Simulation summary

Crystal & Symmetry & System & Functional & Result \\
\hline
orthorhombic La$_{2}$YMg$_{2}$ & Cmmm & - & r²SCAN & unscreened plasma energy of free electrons 3.03 eV; least unscreened plasma energy over polarisations 2.40 eV; lowest plasmon 10.74 eV; plasmonic quality −ε1/ε2 at 633 nm 0.52; sunlight absorbed by an opaque piece 35 %; daylight through a 10 nm film 24 % \\
Sb2Te2Se on Bi2Te3 & - & - & r²SCAN+rVV10 with HSE06 band edges & electron barrier from the lower sheet into the upper 0.603 eV \\
orthorhombic Ho$_{2}$Ni$_{2}$In & Cmmm & - & r²SCAN & colour CIELAB (L*) 78; colour CIELAB (a*) 3; colour CIELAB (b*) 4; colour CIELAB (C*) 5 \\
rhombohedral Li$_{7}$TaO$_{6}$ & R3 & (0001) in-plane biaxial strain of -1.2% & PET-OMat-S+D3(BJ) (machine-learned potential) & volume 8.9 Å³/atom \\